DFT results

| compound | functional | remark | result |
|---|---|---|---|
| tin sesquisulfide (101)/silicon(110) | r2SCAN+rVV10 | - | work of separation W_sep 0.592 J m-2; shortest interatomic distance across the interface 2.35 Å; interface dipole -0.964 eV |
| hafnium oxide (101) (tetragonal zirconia type)/lead(111) interface | r2SCAN+rVV10 | this method failed a lab check: a work of adhesion's change between two substrates | work of separation W_sep 0.440 J m-2; effective work of adhesion min(W_sep, 2γ_metal) 0.441 J m-2; Young contact angle θY 93.0 ° |
| vanadium nitride (100)/LaMg(100) | r2SCAN+rVV10 | - | work of separation W_sep 1.94 J m-2; shortest interatomic distance across the interface 2.39 Å; contact potential difference V_CPD 1.27 eV |
| TiAl(101) on CoSi2(111) (fluorite structure) | r2SCAN+rVV10 | this method failed its lab check | work of separation W_sep 3.37 J m-2; effective work of adhesion min(W_sep, 2γ_metal) 3.37 J m-2; Young contact angle θY 50 ° |
| ScAl3N4(010) [wurtzite (11-20)]/Ga2AsP(100) [zincblende (110)] | r2SCAN+rVV10 | - | work of separation W_sep 1.28 J m-2; shortest interatomic distance across the interface 1.76 Å; interface dipole -1.14 eV |
| lithium bromide (100)/ScNiSb(100) | r2SCAN+rVV10 | - | work of separation W_sep 0.526 J m-2; shortest interatomic distance across the interface 2.53 Å; interface dipole -0.611 eV |
| potassium trisulfide (100)/silicon(100) | r2SCAN+rVV10 | - | work of separation W_sep 1.06 J m-2; shortest interatomic distance across the interface 2.23 Å; interface dipole -0.593 eV |
| lanthanum borate (100)/ZnPtF6(01-12) | r2SCAN+rVV10 | - | work of separation W_sep 0.85 J m-2; shortest interatomic distance across the interface 1.91 Å; interface dipole -1.74 eV |
| aluminum(100)/calcium(100) | r2SCAN+rVV10 | - | work of separation W_sep 1.70 J m-2; shortest interatomic distance across the interface 3.26 Å; contact potential difference V_CPD 1.41 eV |
| R-3m MoB2(10-14) on P-421m BaTe3(100) | r2SCAN+rVV10 | this method failed a lab check: work of separation | work of separation W_sep 1.42 J m-2 |
| LaCuO3(01-12)/magnesium antimonide (0001) | r2SCAN+rVV10 | this method failed a lab check: work of separation | work of separation W_sep 4.33 J m-2 |
| niobium diboride (11-20)/TiP2S6(110) | r2SCAN+rVV10 | this method failed a lab check: work of separation | work of separation W_sep 1.37 J m-2 |
| potassium antimonide (0001)/molybdenum diselenide (0001) | r2SCAN+rVV10 | - | work of separation W_sep 0.40 J m-2; shortest interatomic distance across the interface 3.33 Å; interface dipole -2.14 eV |
| Ti5Se4(100)/sodium chloride (100), lattice match 3 | r2SCAN+rVV10 | this method failed a lab check: work of separation | work of separation W_sep 0.162 J m-2 |
| gallium antimonide (110)/tin dioxide (110) | r2SCAN+rVV10 | - | work of separation W_sep 1.03 J m-2; shortest interatomic distance across the interface 1.93 Å; interface dipole -1.35 eV |
| tantalum(V) nitride (001)/aluminum antimonide (110) | r2SCAN+rVV10 | - | work of separation W_sep 0.87 J m-2; shortest interatomic distance across the interface 1.89 Å; interface dipole -1.30 eV |